We ran r2SCAN on Sc6Bi2SbTe3 (C2/m) and found that its volumetric mass density is 6.322 g/cc, its avg. NN distance rNN is 2.926 Å, its lattice parameter a is 7.263 Å, its length of lattice vector b is 12.58 Å, its c is 7.270 Å and its conventional-cell β is 109.4 degrees.